Computed values

Task: estimate the DFT-r2SCAN result for O12Sb4Zr (I4/mmm).
Answer: E(VB) − E(VB−1) 0.09 eV

Q: What does DFT-PBEsol give for B5Ga2N6P (R3m)?
A: The lowest Γ-point phonon frequency excluding acoustic modes (imaginary reported as negative) is 85.41 cm^-1.